Simulation summary

r2SCAN+U and HSE06 predicts that InMnO$_6$Ta (P4$_2$nm) (remark: signs depend on the cell's orientation) has a piezoelectric stress coefficient (e15) of -0.33 C/m², a piezoelectric stress coefficient (e31) of -0.35 C/m² and a piezoelectric stress coefficient (e33) of -0.07 C/m².

r2SCAN+rVV10 and r2SCAN gives AlInSb$_2$ (P$\bar{4}$m2) (remark: signs depend on the cell's orientation) a piezoelectric stress coefficient (e15) of 0.09 C/m² and a piezoelectric stress coefficient (e31) of 0.08 C/m².

r2SCAN+U and HSE06 predicts that O$_5$PRbV (P2$_1$2$_1$2$_1$) (remark: signs depend on the cell's orientation) has a piezoelectric stress coefficient (e14) of 0.07 C/m², a piezoelectric stress coefficient (e25) of 0.04 C/m² and a piezoelectric stress coefficient (e36) of 0.07 C/m².

r2SCAN+rVV10 and r2SCAN predicts that CdMg$_2$Se$_3$ (Cc) (remark: signs depend on the cell's orientation) has a piezoelectric stress coefficient (e11) of 0.20 C/m², a piezoelectric stress coefficient (e12) of -0.19 C/m², a piezoelectric stress coefficient (e13) of 0.00 C/m², a piezoelectric stress coefficient (e15) of 0.14 C/m², a piezoelectric stress coefficient (e24) of 0.14 C/m² and a piezoelectric stress coefficient (e26) of -0.19 C/m².